DFT results

When CuPt-ordered InGaAs₂ is calculated with PBE, the unit cell volume (hexagonal axes) is 321.8 Å³, the number of formula units Z is 3 and the volume per atom is 26.82 Å³.

When Ag₂CoAu₉ [C2/m] is calculated with MACE-MPA-0 (machine-learned potential), the unit cell volume is 421.1 Å³ and the number of atoms in the cell is 24.

When ScOI [Pmmn] is calculated with HSE06, the unit cell volume is 150.4 Å³ and the number of formula units Z is 2.

We ran r2SCAN on MgZn₂N₂ [P-3m1] and found that its unit cell volume (Z = 1) is 54.35 Å³.

When TaTiVN3 [P3] is calculated with PBEsol, the unit cell volume (12 atoms) is 121.5 Å³.

When SrB₂Te₄ [Cccm] is calculated with PET-OMAD-S+D3(BJ) (machine-learned potential), the unit cell volume (28 atoms) is 717.5 Å³.

We ran PET-OMAD-S (machine-learned potential) on TaRuN [P4/nmm] and found that its unit cell volume is 70.53 Å³ and its number of atoms in the cell is 6.

We ran r2SCAN on InGa₃N₄ [Pmn2₁] and found that its unit cell volume is 197.0 Å³, its number of formula units Z is 2 and its volume per atom is 12.31 Å³.

When Dy₃BiO₃ [C2/m] is calculated with r2SCAN, the unit cell volume (28 atoms) is 524.2 Å³.

When Ba3Sc2O6 [I4/mmm] is calculated with r2SCAN, the unit cell volume is 368.7 Å³ and the number of atoms in the cell is 22.

We ran r2SCAN on TmYBi₂ [I4₁/amd] and found that its unit cell volume is 494.2 Å³, its number of atoms in the cell is 16 and its volume per atom is 30.89 Å³.

We ran HSE06 on MgCd₂ZnTe₄ [Pmm2] and found that its unit cell volume is 266.2 Å³ and its number of formula units Z is 1.

When Rb₂Na₂MgCd₃Bi₄ [Fmm2] is calculated with PBEsol, the unit cell volume is 1584 Å³, the number of formula units Z is 4 and the volume per atom is 33.00 Å³.

We ran SCAN on CsPbI₂Br [Pnma] and found that its unit cell volume is 908.6 Å³ and its number of formula units Z is 4.

When BaHfP₂ [R-3m] is calculated with HSE06, the unit cell volume (hexagonal axes, Z = 3) is 293.8 Å³.

We ran PBEsol on Pt10InGa [C2/m] and found that its unit cell volume is 366.0 Å³ and its number of formula units Z is 2.

When Ba3Hf2Se7 [I4/mmm] is calculated with r2SCAN+rVV10, the unit cell volume (Z = 2) is 710.6 Å³ and the volume per atom is 29.61 Å³.

When Co₂Pb₃ [P-3m1] is calculated with r2SCAN, the unit cell volume is 107.8 Å³ and the number of atoms in the cell is 5.

When LiNbSe₃ [C2/m] is calculated with PET-MAD-S 1.6 (machine-learned potential), the unit cell volume (20 atoms) is 454.0 Å³.

When CuHgSCl [Pmma] is calculated with r2SCAN+D3, the unit cell volume is 354.1 Å³, the number of formula units Z is 4 and the volume per atom is 22.13 Å³.

We ran PBEsol on In₃AlN₄ [C2/m] and found that its unit cell volume is 370.7 Å³ and its number of atoms in the cell is 32.

When TaNb₂WRu₂ [P4mm] is calculated with PBEsol, the unit cell volume (Z = 1) is 95.00 Å³ and the volume per atom is 15.83 Å³.

We ran SevenNet-l3i5 (machine-learned potential) on Sn2GeSiO8 [Imm2] and found that its unit cell volume is 258.2 Å³, its number of atoms in the cell is 24 and its volume per atom is 10.76 Å³.

When PbF₄ [P-1] is calculated with PBE, the unit cell volume is 490.2 Å³ and the number of atoms in the cell is 20.